First-principles data

According to DFT-r2SCAN, a tetragonal MgRhIn(100) slab in P4_2/mmc has a work function φ of 3.8 eV.